## Zr3MnIr2 in Cmmm, #65
r²SCAN results
magnitude of the Mn spin magnetic moment with spin-orbit coupling: 3.36 μB
magnitude of the Ir spin magnetic moment with spin-orbit coupling: 0.24 μB
total spin moment (SOC included): 2.72 μB per formula unit

## Sn3Se2S2 in C2/m, at 300 K
r²SCAN+rVV10 results
κ_L along a: 1.4 W/(m K)
κ_L along b: 4.3 W/(m K)
lattice thermal conductivity along the c axis: 1.0 W/(m K)